r²SCAN predicts that Ba9In4N in I4/m has a Ba 5p electron count per atom (filled states) of 6.0, a normalized first moment of the occupied Ba 5p projected density of states about E_F of -14.13 eV, an In 5s electron count per atom (filled states) of 1.7, a normalized first moment of the occupied In 5s projected density of states about E_F of -4.83 eV, an In 5p electron count per atom (filled states) of 3.1 and a normalized first moment of the occupied In 5p projected density of states about E_F of -0.65 eV.
HSE06 + spin-orbit coupling predicts that p-type conduction in sodium calcium pyrophosphate in P-1 (remark: The holes are so heavy that they may hop rather than move in bands, which the calculation assumes) has an absolute Seebeck coefficient S(T = 300 K) at doping level N = 1e+18 cm⁻³ of 822 μV K⁻¹, an absolute Seebeck coefficient S(T = 300 K) at doping level N = 1e+19 cm⁻³ of 624 μV K⁻¹, an absolute Seebeck coefficient S(T = 300 K) at doping level N = 1e+20 cm⁻³ of 426 μV K⁻¹ and an absolute Seebeck coefficient S(T = 300 K) at doping level N = 1e+21 cm⁻³ of 225 μV K⁻¹.